| formula | symmetry | functional | result |
|---|---|---|---|
| AgCdGaTe3 | #122 | DFT (r2SCAN) | volume of the conventional unit cell 1543 Å³; number of atoms in the cell 48; volume per atom 32.15 Å³ |
| ZrSnTe4 | #36 | DFT (r2SCAN) | unit cell volume (24 atoms) 808.3 Å³ |
| Sr2AgTcO6 | #14 | DFT (r2SCAN) | unit-cell volume 275.2 Å³; number of formula units Z 2; volume per atom 13.76 Å³ |
| HfZrN2 | #12 | PET-OMat-S (machine-learned potential) | volume of the conventional unit cell 285.5 Å³; number of formula units Z 6 |
| W4ZnGeC2 | #187 | DFT (LDA) | unit cell volume 101.9 Å³; number of formula units Z 1 |
| InBiO2 | P63/mmc | r²SCAN+SOC | unit-cell volume 134.8 Å³; number of formula units Z 2 |
| AlNH2 | #156 | rev-vdW-DF2 | conventional cell volume (4 atoms) 39.29 Å³; volume per atom 9.823 Å³ |
| CsYS2 | #166 | DFT (LDA) | unit cell volume (hexagonal axes, 12 atoms) 325.5 Å³ |